Compound	Space group	Method	Result
AuLiCuPSe$_{4}$	#82	optB88-vdW	cell volume 375.0 Å³; number of atoms in the cell 16
TlSmSnBr6	P312	r2SCAN+rVV10	cell volume (Z = 1) 333.4 Å³
alpha-HScO$_{2}$	-	rSCAN	cell volume 157.3 Å³; number of atoms in the cell 16
VTaO$_{4}$	#65	DFT (PBE)	cell volume (Z = 2) 135.4 Å³
LiNiSnO4	Imma	r2SCAN+U	cell volume 307.7 Å³; number of atoms in the cell 28
Ti$_{3}$AuC	#221	DFT (PBEsol)	cell volume (5 atoms) 70.86 Å³; volume per atom 14.17 Å³
Sc$_{3}$Pd$_{4}$Ge$_{4}$	#71	r2SCAN meta-GGA	cell volume (Z = 2) 376.2 Å³
AgHg$_{2}$GaSe$_{4}$	#121	optPBE-vdW	cell volume (16 atoms) 458.4 Å³; volume per atom 28.65 Å³